Simulation summary

H2Ca2O3 (P-3m1, No. 164), uniaxial strain ε = -1.6% along [11-20] by r²SCAN+rVV10 => mean transverse strain 0.341 %
RhLiZnGa (Pm, No. 6), uniaxial strain ε = +0.75% along [001] by r²SCAN => mean transverse strain -0.173 %
27R-silicon carbide, uniaxial strain ε = +3% along [1-100] by HSE06 => mean transverse strain -0.401 %
Na2Bi2O2SSe (P4mm, No. 99), uniaxial strain ε = +1.5% along [001] by r²SCAN => mean transverse strain -0.333 %
LaY3Ag2 (P4/mmm, No. 123), uniaxial strain ε = +3.6% along [110] by r²SCAN => mean transverse strain -1.090 %
Mg4Mn4Si3Ge (I4mm, No. 107), uniaxial strain ε = +1.5% along [110] by r²SCAN (remark: not the ground state; doubtful: the cells may be in different spin or electronic states, so their differences needn't come from the stated change) => mean transverse strain 1.282 %
GeSi2 (P3m1, No. 156), uniaxial strain ε = -2.4% along [0001] by r²SCAN => mean transverse strain 0.402 %